Calculated properties

Crystal  Symmetry  Functional  Remark  Result
MnNZn3  P4/mmm, No. 123  HSE06 hybrid DFT  doubtful  cell volume V 71.11 Å³; number of formula units Z 1; volume per atom 14.22 Å³
AgBr2Cs  P4/nmm, No. 129  DFT (PBEsol)  -  cell volume V 273.7 Å³; number of formula units Z 2; volume per atom 34.21 Å³
C2K2N2Ni  I4/mmm, No. 139  r2SCAN meta-GGA  -  cell volume V (14 atoms) 293.0 Å³
CaGa6Zn6  Immm, No. 71  r2SCAN meta-GGA  -  cell volume V 435.5 Å³; number of atoms in the cell 26; volume per atom 16.75 Å³
CoMo2  I4/mcm, No. 140  EAM (force field)  -  cell volume V 171.8 Å³; number of formula units Z 4
LiMnO2Rb  Amm2, No. 38  DFT (PBEsol)  -  cell volume V (10 atoms) 145.5 Å³; volume per atom 14.55 Å³
Zr3TeS3Se2  Cm  DFT-LDA  -  cell volume V (18 atoms) 425.5 Å³
Ni2CuAl  P4/mmm  r²SCAN-L  -  cell volume V (Z = 1) 45.50 Å³; volume per atom 11.37 Å³